First-principles data

MgZnCd2S3Se (Cm); PBEsol; unit cell volume: 376.3 Å³; number of formula units Z: 2
Mn2Rh3Sb (P-3m1, #164); MACE-MPA-0 (machine-learned potential); cell volume V (Z = 1): 91.45 Å³
Rb2HgSnSe4 (I-42m, #121); HSE06; unit-cell volume (Z = 2): 508.6 Å³
Sn17Ge6 (I-43m, #217); r2SCAN; cell volume (46 atoms): 1615 Å³
Ta5Ga3 (I4/mcm, #140); PET-OMat-S (machine-learned potential); unit cell volume (Z = 4): 541.6 Å³
Hf2Ir2CoNiAl2 (P-4m2); PBEsol; cell volume (Z = 1): 116.6 Å³; volume per atom: 14.57 Å³
Pd2Tl3 (P-3m1, #164); rVV10; cell volume V: 118.7 Å³; number of atoms in the cell: 5; volume per atom: 23.74 Å³
RhIrGe2 (Pmn21, #31); r2SCAN; volume of the unit cell: 123.0 Å³; number of atoms in the cell: 8
β-Ti3Au; N12; unit cell volume (Z = 2): 128.7 Å³
KLuZnTe3 (Cmcm, #63); r2SCAN+rVV10; volume of the unit cell: 757.2 Å³; number of atoms in the cell: 24; volume per atom: 31.55 Å³
SnHgS2 (C2, #5); optB88-vdW; volume of the conventional unit cell (8 atoms): 207.6 Å³
Li2Na3Ag3Se4 (Cm); MACE-MPA-0 (machine-learned potential); unit-cell volume (24 atoms): 579.8 Å³; volume per atom: 24.16 Å³